formula	theory	volume of the conventional unit cell [Å³]	number of atoms in the cell
CdI2-type hafnium disulphide	DFT-LDA	62.19	3